Simulation summary

Crystal & Symmetry & Case & Method & Remark & Calculated photodiode Eg [eV] \\
\hline
LuYGaSbO7 & C2/c & wavelength: 248, thickness: 2000, diameter: 50, bias: 3, gap: HSE06, bands: semilocal, hole mobility: 2.5 & HSE06, with r2SCAN's spin-orbit correction & with an input set by hand & 4.81 \\